Calculated properties

Q: What does phonons alone in r2SCAN, at 300 K give for orthorhombic LaNiPdAl$_{5}$ (Imm2, #44)?
A: The electron MFP at 300 K from r²SCAN is 13.3 nm.

Task: estimate the DFT (PBEsol) result for trigonal Hf$_{2}$N$_{2}$S (P$\bar{3}$m1, #164) (at 6 GPa).
Answer: volume change -3.067 %

Q: What does r2SCAN meta-GGA give for monoclinic KLaNbMoO$_{6}$ (C2/c, #15)?
A: The density is 5.92 g/cm3, the decomposition energy (negative if stable) is 47 meV/atom and the crystal binding energy relative to isolated atoms is 6.19 eV per atom.

Q: What does HSE06 hybrid DFT give for cubic GaF$_{3}$ (Pm$\bar{3}$m, #221)?
A: The computed min. direct gap is 7.83 eV.
Experiment gives GaF3 (rhombohedral, R-3c) a band gap of 9.6 eV.